Simulation summary

Task: estimate the PBEsol result for the (110) surface of CoVO4 [Cmcm] (13.5 Å film) (remark: doubtful).
Answer: surface energy σ 1.67 J/m2

Q: What does PBEsol give for Cu2ZrTe3 [C2/m]?
A: The total magnetic moment per atom is 0.00 μB/atom.

Task: estimate the r2SCAN, against HSE06's band edges result for a Cl interstitial (Cl_i) in Sr2GeO4 [I4/mmm].
Answer: defect donor level below the conduction band edge 2.75 eV

Task: estimate the r2SCAN result for MgCd2Te3 [Cmc21].
Answer: mean atomic volume 34.8 Å³/atom

Q: What does r2SCAN give for Mg2Pd5Au2 [C2/m]?
A: The reflectivity for light of wavelength 450 nm is 55 %, the reflectivity for light of wavelength 550 nm is 59 %, the reflectivity for light of wavelength 633 nm is 62 % and the reflectivity for light of wavelength 650 nm is 62 %.

Task: estimate the r2SCAN+rVV10 result for KCoUSe3 [Cmcm].
Answer: m*h,∥c 2.7 m_e and hole eff. mass (a direction) 49 m_e

Q: What does r2SCAN give for Na4Cr2O8·3H2O [Fdd2]?
A: The theoretical energy gap is 3.31 eV.

Task: estimate the r2SCAN result for InSbO4 [Cmmm].
Answer: mean atomic volume 12.3 Å³/atom

Q: What does r2SCAN+rVV10 shifted to the HSE06 gap give for C8H6O4 [P-1]?
A: The n∞ is 1.82, the clamped-ion dielectric permittivity ε(∞) is 3.30, the index of refraction n for 589 nm light is 1.89, the long-wavelength refractive-index anisotropy is 0.565, the Δn at 589 nm is 0.678 and the Abbe no. is 13.

Q: What does r2SCAN+rVV10 give for Li2MgCl4 [Imma]?
A: The D_calc is 2.16 g cm⁻³, the energy above the convex hull of competing phases is -1 meV atom⁻¹ and the atomisation energy per atom is 3.64 eV atom⁻¹.

Q: What does r2SCAN+U give for RbTl2UCl6 [R3]?
A: The n(U 5f) per atom summed over filled states is 3.2, the mean energy of the filled uranium 5f states measured from the valence band edge is -0.07 eV, the n(Cl 3p) per atom summed over filled states is 5.5 and the mean energy of the filled chlorine 3p states measured from the valence band edge is -4.01 eV.

Task: estimate the r2SCAN result for Ta3Mn3C [I41md].
Answer: density of states at the Fermi energy 0.37 per eV per atom

Task: estimate the r2SCAN+rVV10 result for TaNiSe5 [Cmcm].
Answer: total magnetic moment per atom 0.00 μB/atom

Task: estimate the r2SCAN result for Sc6CuIn2 [P-62m].
Answer: NN Sc–Cu separation 2.67 angstrom and NN Sc–In separation 3.06 angstrom

Task: estimate the r2SCAN result for Ti2W [I4/mmm].
Answer: reflectivity for light of wavelength 450 nm 51 %, reflectivity for light of wavelength 550 nm 50 %, reflectivity for light of wavelength 633 nm 56 % and reflectivity for light of wavelength 650 nm 57 %

Q: What does r2SCAN+rVV10 give for Rb2PtTe2 [Immm] (T/K = 300)?
A: The lattice component of thermal conductivity (κl) is 1.9 W/mK, the isotopically pure lattice thermal conductivity is 1.9 W/mK, the lattice thermal conductivity at a crystallite size of 100 nm is 1.3 W/mK, the phonon thermal diffusivity is 1.6 mm²/s, the isochoric volumetric heat capacity is 1.18 MJ/(m³ K) and the specific-heat-weighted anharmonic phonon linewidth in percent of frequency is 2.4.

Q: What does r2SCAN give for melilite-type Ba2MgSi2O7?
A: The maximum polar-mode LO frequency ωLO is 1054 cm^-1.

Q: What does r2SCAN with HSE06 band edges give for In-site Tb in stannite CuZn2InS4 [I-42m, tetragonal] (in the growth limit that most favours this defect)?
A: The formation energy E_f of the defect with charge 0 for a Fermi level at the top of the valence band is 1.06 eV.

Q: What does r2SCAN+rVV10 give for BN on MoTe2?
A: The binding energy Eb is 16.3 meV/Å², the interlayer distance d is 3.74 angstrom and the interface dipole barrier is -0.175 eV.

Task: estimate the r2SCAN+SOC result for HfCuAl [P4/nmm].
Answer: E_f -0.29 eV atom⁻¹

Task: estimate the r2SCAN result for FeCo6Ga5 [Cmmm].
Answer: modulus of rigidity 94 GPa and E 241 GPa

Q: What does r2SCAN give for PuNi3-type GdFe3?
A: The n(Gd 5d) per atom summed over filled states is 2.5, the centre of gravity of the occupied Gd 5d states with respect to the Fermi energy is -2.00 eV, the n(Gd 4f) per atom summed over filled states is 7.0, the centre of gravity of the occupied Gd 4f states with respect to the Fermi energy is -4.64 eV, the n(Fe 3d) per atom summed over filled states is 6.7 and the centre of gravity of the occupied Fe 3d states with respect to the Fermi energy is -2.33 eV.

Task: estimate the r2SCAN result for Hf3CuC [Cmcm].
Answer: mean atomic volume 16.4 Å³/atom

Q: What does r2SCAN give for a neutral Ga monovacancy (V_Ga) in Pt2Ga3 [P-3m1] (Ga-rich)?
A: The formation energy is 1.02 eV.

In the lab, CdTe (phase not stated) shows a band gap of 1.44 eV (300 K, direct; zincblende and wurtzite not distinguished).
Q: What does LDA give for CdTe [Pm-3m]?
A: The theoretical energy gap is 0.00 eV.

Task: estimate the r2SCAN with independent particles and HSE06's gap result for Sr3Ga4O9 [P-1] (gap: HSE06, wavelength: 589, thickness: 500).
Answer: difference in optical absorption threshold between polarizations 0.20 eV, optical absorption coefficient α at 589 nm 0.00 per μm, maximum theoretical power conversion efficiency (PCE) of a solar absorber layer 500 nm thick 0.0 %, independent-particle electronic dielectric constant 2.99 and Abbe no. 43.5

Task: estimate the r2SCAN with spin–orbit coupling result for TiCoNiSi [F-43m].
Answer: Co orbital moment for magnetization along [1 −1 1] 0.032 μ_B, Ni orbital moment for magnetization along [1 −1 1] 0.011 μ_B and Ni orbital moment for magnetization along [110] 0.010 μ_B

Task: estimate the r2SCAN result for VGe2 [Fddd].
Answer: mean atomic volume 15.7 Å³/atom

Q: What does r2SCAN give for a neutral Cd-on-K antisite (Cd_K) (8-fold site) in K4CdCl6 [R-3c] (44 atoms/cell)?
A: The theoretical largest spacing between adjacent energy levels near the Fermi level is 2.421 eV and the theoretical energy of the lowest unoccupied state relative to the highest occupied state is 0.824 eV.

Q: What does HSE06 with spin–orbit coupling give for p-type transport in BaBi2O4 [C2/m]?
A: The peak relaxation-time-normalized power factor at 300 K is 18 ×10¹⁰ W/(m K² s), the peak relaxation-time-normalized power factor at 600 K is 22 ×10¹⁰ W/(m K² s) and the peak relaxation-time-normalized power factor at 900 K is 22 ×10¹⁰ W/(m K² s).

Task: estimate the r2SCAN with HSE06 band edges result for O-site Cl (Cl_O) in ScTaO4 [Pnc2] (on the 4c site with fractional coordinates (0.19, 0.21, 0.29)) (remark: further charges may be stable).
Answer: trap level Et − Ev (+/0) 4.60 eV and donor ionization energy (+/0) 0.64 eV

Task: estimate the r2SCAN+rVV10 shifted to the HSE06 gap result for Rb2CaCdAs2 [P-4m2].
Answer: n∞ 2.67, clamped-ion dielectric permittivity ε(∞) 7.12, index of refraction n for 589 nm light 3.08, long-wavelength refractive-index anisotropy 0.098, Δn at 589 nm 0.083 and absorption threshold for vertical transitions at α = 1 μm⁻¹ 1.41 eV